Formula & Symmetry & Theory & Result \\
\hline
Zr6Pt7Ga16 & Fm-3m & r2SCAN meta-GGA & unscreened Drude plasma frequency ħω_p 2.80 eV; lowest plasmon energy 16.60 eV; solar energy absorption of an opaque layer 47 %; T$_{vis}$ of a 10 nm film 21 %; mean interband ε″ (800–2500 nm) 30 \\
Zr$_{3}$Al intermetallic & Pm-3n & r2SCAN meta-GGA & Im ε$_{inter}$ at ħω = 3 eV 12; Im ε$_{inter}$ at ħω = 5 eV 7.0 \\
magnesium beryllium sulfide MgBe$_{2}$S$_{3}$ & Cmc2$_{1}$ & r2SCAN+rVV10 & crystal density 2.30 g cm⁻³; decomposition energy ΔE$_{d}$ (compound minus competing phases) 51 meV per atom; atomization energy per atom 4.48 eV per atom \\
AgGeBO$_{4}$ & I-4 & r2SCAN meta-GGA & n$_{o}$ 1.836; index of refraction for c-polarized light 1.804 \\